First-principles data

compound	space group	system	functional	result
Ba3SrSb2	Immm, No. 71	-	PBEsol	average DOS within approximately ±0.4 eV of the Fermi level 0.534 states/eV per atom
NbCo6Ge6	P6/mmm	-	PW91	average DOS within approximately ±0.4 eV of the Fermi level 0.740 states/eV per atom
HfZrCN	P3m1, No. 156	W replacing Zr (W_Zr), doped with 11.1% tungsten	PBE	average DOS within approximately ±0.4 eV of the Fermi level 0.308 states/eV per atom
tetragonal CuMnAs	-	neutral Mn-site vacancy (V_Mn), cell size N_atoms = 24	LDA	average DOS within approximately ±0.4 eV of the Fermi level 0.403 states/eV per atom; spin polarization near E_F -6.42 %; net magnetic moment of the simulation cell (spin only) 4.417 μ_B; maximum local spin moment 3.320 μ_B